DFT results

Calculations on Rb2TlSbCl6 (space group Fm-3m) with DFT (PBE) yield a unit cell volume of 1488 Å³ and a number of formula units Z of 4.